First-principles data

tetragonal YCoIn₅ (space group P4/mmm) | LDA | density of states within about 0.4 eV of the Fermi level: 0.430 states/eV per atom
orthorhombic Sc₃Te₄ (space group Pbam), iodine substituting for tellurium (I_Te) (4-fold site), substituted fraction x = 1/16 | LDA | density of states within about 0.4 eV of the Fermi level: 0.507 states/eV per atom